First-principles data

DFT-r2SCAN gives CaNbGe (space group P4/nmm) an imaginary part of the interband dielectric function at 3 eV of 19 and an imaginary part of the interband dielectric function at 5 eV of 6.1.
DFT-r2SCAN gives the Hf-Ir-Al compound HfIrAl5 (space group P4/mmm) an imaginary part of the interband dielectric function at 0.5 eV of 30, an imaginary part of the interband dielectric function at 0.75 eV of 24, an imaginary part of the interband dielectric function at 1 eV of 20, an imaginary part of the interband dielectric function at 1.25 eV of 22, an imaginary part of the interband dielectric function at 1.5 eV of 20 and an imaginary part of the interband dielectric function at 2 eV of 18.